LiMgPtSb (F-43m), (100) surface / r²SCAN+rVV10 / electron work function: 3.93 eV